First-principles data

rhombohedral Cu₂SnWO₆ [R3̄]; PET-OMat-S (machine-learned potential); volume of the conventional unit cell (hexagonal axes): 343.2 Å³; number of atoms in the cell: 30
paraguanajuatite (Bi₂Se₃); r²SCAN+D4; volume of the conventional unit cell (hexagonal axes, Z = 3): 440.6 Å³
C16H12N2O [P1]; r²SCAN+rVV10; volume of the conventional unit cell: 638.6 Å³; number of formula units Z: 2
monoclinic Fr₂Na₃I₅ [C2/m]; HISS; volume of the conventional unit cell: 893.6 Å³; number of atoms in the cell: 20
cubic Ta₃MoC₄ [Pm3̄m]; DFT (PBEsol); volume of the conventional unit cell (8 atoms): 85.94 Å³
orthorhombic Sr₃NbN₃ [Cmcm]; PET-OMat-S (machine-learned potential); volume of the conventional unit cell: 571.3 Å³; number of atoms in the cell: 28; volume per atom: 20.40 Å³
trigonal Ni₃ZnAl₆ [P3̄m1]; DFT (r2SCAN); volume of the conventional unit cell: 281.4 Å³; number of atoms in the cell: 20
orthorhombic Cd₂HgZnSe₂S₂ [Pmm2]; PBEsol+D3(BJ); volume of the conventional unit cell: 197.0 Å³; number of atoms in the cell: 8